DFT results

HfTi2Ga [P4/mmm] by TM => cell volume V 68.33 Å³, number of formula units Z 1
Au1 Pd1 Si2 Sr1 [I4̄m2, No. 119] by r2SCAN meta-GGA => volume of the conventional unit cell 191.1 Å³, number of atoms in the cell 10
Co4 Mo1 Ta1 [F4̄3m, No. 216] by optB88-vdW => volume of the unit cell (24 atoms) 293.9 Å³
Al3N2Sb [P3m1] by SevenNet-l3i5 (machine-learned potential) => unit cell volume (Z = 1) 94.08 Å³
Mg1 Te2 Zr1 [P6₃/mmc, No. 194] by HSE06 hybrid DFT => unit-cell volume (Z = 2) 199.2 Å³
La2YO2 [I4/mmm] by PET-MAD-S 1.6 (machine-learned potential) => cell volume V 282.3 Å³, number of atoms in the cell 10
cubic perovskite BaMoO₃ by PW91+U => cell volume V 67.67 Å³, number of formula units Z 1
Ba1 O16 V6 [P1̄, No. 2] by r²SCAN+U => unit cell volume 1036 Å³, number of formula units Z 3
Mo1 N1 Zr5 [Fd3̄m, No. 227] by DFT (PBEsol) => cell volume V (Z = 16) 2013 Å³
Cu2 O4 Zn1 [I4₁/amd, No. 141] by r2SCAN meta-GGA => volume of the conventional unit cell (28 atoms) 305.8 Å³
Cl2 Cs1 Hf1 I4 Rb1 [Cm, No. 8] by DFT (PBEsol) => cell volume 680.4 Å³, number of atoms in the cell 18
Co1 Pd1 Sn2 [P3̄m1, No. 164] by PET-OMat-S (machine-learned potential) => cell volume (Z = 1) 75.51 Å³
Ge1 N1 Sc2 [P6₃/mmc, No. 194] by r2SCAN meta-GGA => unit-cell volume 123.3 Å³, number of atoms in the cell 8, volume per atom 15.42 Å³
Au1 Cu1 Ni2 [I4̄m2, No. 119] by r2SCAN meta-GGA => unit cell volume (8 atoms) 100.2 Å³
B2 Ir2 Lu1 [I4/mmm, No. 139] by r2SCAN meta-GGA => cell volume (Z = 2) 130.6 Å³
Hf3 O8 Sn1 [P1, No. 1] by r2SCAN meta-GGA => cell volume V 139.9 Å³, number of formula units Z 1